Simulation summary

HgBeO2 (P42/mmc) was studied in r²SCAN+rVV10, where its ρ equals 8.42 g/cc, its formation energy with respect to competing phases equals 272 meV atom⁻¹ and its cohesive energy equals 4.05 eV per atom.